triclinic As7P (space group #1) was studied in GGA-PBEsol (remark: doubtful: it includes the strain energy of another functional's geometry), where its energy of mixing from P and As in the Cmce structure equals 14.23 meV/atom.